With DFT-r2SCAN, we obtain for orthorhombic GaPt2Y2 (space group Immm) a real part of the dielectric constant at a wavelength of 633 nm of -3.0 and an imaginary dielectric function ε2(633 nm) of 14. Calculations on Hf2Cu4ZnAl (space group P-3m1) with DFT-r2SCAN yield a real part of the dielectric constant at a wavelength of 633 nm of 6.9 and an imaginary dielectric function ε2(633 nm) of 17. Calculations on tetragonal Al2Cu2NiPdZr2 (space group P-4m2) with DFT-r2SCAN yield a real part of the dielectric constant at a wavelength of 633 nm of 0.96 and an imaginary dielectric function ε2(633 nm) of 13. With DFT-r2SCAN, we obtain for ZrGeAs (space group P4/nmm) a real part of the dielectric constant at a wavelength of 633 nm of 10 and an imaginary dielectric function ε2(633 nm) of 15. With DFT-r2SCAN, we obtain for tetragonal CoSiSm (space group P4/nmm) a real part of the dielectric constant at a wavelength of 633 nm of 4.2 and an imaginary dielectric function ε2(633 nm) of 16. Calculations on orthorhombic IrPtW2 (space group Pmm2) with DFT-r2SCAN yield a real part of the dielectric constant at a wavelength of 633 nm of 9.2 and an imaginary dielectric function ε2(633 nm) of 21. With DFT-r2SCAN, we obtain for tetragonal CCo2CrZn (space group P4/mmm) a real part of the dielectric constant at a wavelength of 633 nm of 2.6 and an imaginary dielectric function ε2(633 nm) of 23. Calculations on hexagonal GeN2SSc4 (space group P-6m2) with DFT-r2SCAN yield a real part of the dielectric constant at a wavelength of 633 nm of 1.3 and an imaginary dielectric function ε2(633 nm) of 9.2. Calculations on orthorhombic BCZr2 (space group Cmcm) with DFT-r2SCAN yield a real part of the dielectric constant at a wavelength of 633 nm of 6.3 and an imaginary dielectric function ε2(633 nm) of 16. With DFT-r2SCAN, we obtain for tetragonal Ca9HIn4 (space group I4/m) a real part of the dielectric constant at a wavelength of 633 nm of -6.3 and an imaginary dielectric function ε2(633 nm) of 14. Calculations on orthorhombic Al4PdRhSr2 (space group Amm2) with DFT-r2SCAN yield a real part of the dielectric constant at a wavelength of 633 nm of -5.6 and an imaginary dielectric function ε2(633 nm) of 8.4. With DFT-r2SCAN, we obtain for orthorhombic CoIrNi2 (space group Pmm2) a real part of the dielectric constant at a wavelength of 633 nm of -13 and an imaginary dielectric function ε2(633 nm) of 38. Calculations on tetragonal CNiPdY2 (space group P4/mmm) with DFT-r2SCAN yield a real part of the dielectric constant at a wavelength of 633 nm of -0.61 and an imaginary dielectric function ε2(633 nm) of 16. With DFT-r2SCAN, we obtain for Mg4In2Sn3 (space group P-1) a real part of the dielectric constant at a wavelength of 633 nm of -32 and an imaginary dielectric function ε2(633 nm) of 25. With DFT-r2SCAN, we obtain for Mg3Ga4 (space group Immm) a real part of the dielectric constant at a wavelength of 633 nm of -29 and an imaginary dielectric function ε2(633 nm) of 31. Calculations on tetragonal In5Mg8Ni (space group I-4) with DFT-r2SCAN yield a real part of the dielectric constant at a wavelength of 633 nm of -28 and an imaginary dielectric function ε2(633 nm) of 22. Calculations on monoclinic AgBi2Pd8 (space group C2/m) with DFT-r2SCAN yield a real part of the dielectric constant at a wavelength of 633 nm of -7.3 and an imaginary dielectric function ε2(633 nm) of 21. Calculations on MnCo5 (space group P-62m) with DFT-r2SCAN yield a real part of the dielectric constant at a wavelength of 633 nm of -8.7 and an imaginary dielectric function ε2(633 nm) of 29. With DFT-r2SCAN, we obtain for cubic CuGaIn (space group F-43m) a real part of the dielectric constant at a wavelength of 633 nm of 2.3 and an imaginary dielectric function ε2(633 nm) of 40. With DFT-r2SCAN, we obtain for hexagonal CaHfMg14 (space group P-6m2) a real part of the dielectric constant at a wavelength of 633 nm of -22 and an imaginary dielectric function ε2(633 nm) of 18. With DFT-r2SCAN, we obtain for tetragonal NiP2RuSc (space group I-4m2) a real part of the dielectric constant at a wavelength of 633 nm of 2.0 and an imaginary dielectric function ε2(633 nm) of 19. With DFT-r2SCAN, we obtain for orthorhombic B2Rh7Sn3 (space group Cmmm) a real part of the dielectric constant at a wavelength of 633 nm of -3.1 and an imaginary dielectric function ε2(633 nm) of 27. With r2SCAN+rVV10, we obtain for tetragonal Ca2P (space group I4/mmm) a real part of the dielectric constant at a wavelength of 633 nm of 7.3 and an imaginary dielectric function ε2(633 nm) of 4.7. With r2SCAN+rVV10, we obtain for La4ZnTe3 (space group Cmmm) a real part of the dielectric constant at a wavelength of 633 nm of -0.33 and an imaginary dielectric function ε2(633 nm) of 5.1. With DFT-r2SCAN, we obtain for rhombohedral AuRh2Si4 (space group R-3m) a real part of the dielectric constant at a wavelength of 633 nm of -2.5 and an imaginary dielectric function ε2(633 nm) of 9.6. With DFT-r2SCAN, we obtain for orthorhombic ZnZr3 (space group Pmma) a real part of the dielectric constant at a wavelength of 633 nm of -3.8 and an imaginary dielectric function ε2(633 nm) of 22. Calculations on Sr2YbReO6 (space group Fm-3m) with DFT-r2SCAN yield a real part of the dielectric constant at a wavelength of 633 nm of 2.8 and an imaginary dielectric function ε2(633 nm) of 1.2. With DFT-r2SCAN, we obtain for delta-HgTi3 a real part of the dielectric constant at a wavelength of 633 nm of -4.7 and an imaginary dielectric function ε2(633 nm) of 21. Calculations on TaRhIr (space group P63/mmc) with DFT-r2SCAN yield a real part of the dielectric constant at a wavelength of 633 nm of 23 and an imaginary dielectric function ε2(633 nm) of 24. With DFT-r2SCAN, we obtain for tetragonal Ir5MgTa4 (space group P4/mmm) a real part of the dielectric constant at a wavelength of 633 nm of 9.3 and an imaginary dielectric function ε2(633 nm) of 18. Calculations on hexagonal Cu2Rh3Sr (space group P6/mmm) with DFT-r2SCAN yield a real part of the dielectric constant at a wavelength of 633 nm of -14 and an imaginary dielectric function ε2(633 nm) of 24. Calculations on tetragonal BaPtSb (space group I41md) with r2SCAN+rVV10 yield a real part of the dielectric constant at a wavelength of 633 nm of -3.1 and an imaginary dielectric function ε2(633 nm) of 8.3.